Simulation summary

Ca1 Cu2 Ge1 Te4 [Aem2] by DFT-PBEsol => volume of the unit cell 890.1 Å³, number of atoms in the cell 32
As2 Cd1 Ge1 In2 Sb2 [Fmm2] by DFT-r2SCAN => volume of the unit cell 962.1 Å³, number of formula units Z 4, volume per atom 30.07 Å³
Au1 Na1 S1 [Cmcm] by DFT-r2SCAN => conventional cell volume (Z = 4) 277.4 Å³
CuAg [P4/nmm] by vdW-DF3-opt1 => unit cell volume 56.61 Å³, number of formula units Z 2, volume per atom 14.15 Å³
Hf2FeAl3 [P63/mmc] by DFT-r2SCAN => volume of the conventional unit cell (Z = 2) 197.0 Å³
Rh1 Sn1 Te1 [P21/c] by DFT-r2SCAN => unit cell volume 271.3 Å³, number of formula units Z 4
Al3 Ba3 Ge2 Si1 [R32] by DFT-r2SCAN => cell volume (hexagonal axes, 27 atoms) 761.5 Å³, volume per atom 28.20 Å³
Ga2 In1 N4 Sc1 [I-4] by DFT-PBEsol => cell volume 207.9 Å³, number of formula units Z 2, volume per atom 12.99 Å³
Sc2Nb2O7 [C2/m] by SOGGA => volume of the unit cell 297.3 Å³, number of atoms in the cell 22
Cd5 Hg1 S3 Se3 [Cm] by DFT-r2SCAN => unit cell volume (24 atoms) 654.4 Å³
Ag2 Ge1 O3 [Cc] by DFT-r2SCAN => unit cell volume 359.4 Å³, number of formula units Z 4
zinc-blende GaAs [F-43m] by DFT-PBE => cell volume 189.8 Å³, number of atoms in the cell 8
Co1 Si2 V2 [Immm] by r²SCAN+rVV10 => cell volume V (10 atoms) 123.0 Å³, volume per atom 12.30 Å³
Cd1 O2 Zn1 [Cmmm] by DFT-PBEsol => cell volume (16 atoms) 233.4 Å³
HfTi2O6 [C2/m] by DFT-r2SCAN => conventional cell volume 484.2 Å³, number of formula units Z 4
B1 Ba1 C1 O6 Y1 [P21/m] by DFT-r2SCAN => unit cell volume 260.8 Å³, number of atoms in the cell 20
CaBi2O6 [P-31m] by DFT-HSE06 => unit cell volume 132.3 Å³, number of formula units Z 1
Be1 N2 Th1 [Pna21] by DFT-r2SCAN => cell volume 244.0 Å³, number of atoms in the cell 16, volume per atom 15.25 Å³
Mg2HfRh4In [P4/mmm] by DFT-PBEsol => volume of the unit cell (Z = 1) 123.8 Å³, volume per atom 15.48 Å³
Al3 As1 P2 [P3m1] by TPSS => volume of the conventional unit cell (Z = 2) 258.2 Å³
Co3 Pt1 Si2 Sn2 [Pm] by DFT-r2SCAN => unit cell volume (Z = 1) 120.3 Å³
Co1 Ni2 Pd2 [I4mm] by PET-OMat-S (machine-learned potential) => volume of the conventional unit cell 127.3 Å³, number of formula units Z 2
F3 O1 Ta1 [Cmcm] by r²SCAN+rVV10 => conventional cell volume 255.6 Å³, number of atoms in the cell 20, volume per atom 12.78 Å³
Cl8 Mg1 Sn3 [C222] by r²SCAN+rVV10 => volume of the conventional unit cell (24 atoms) 715.4 Å³, volume per atom 29.81 Å³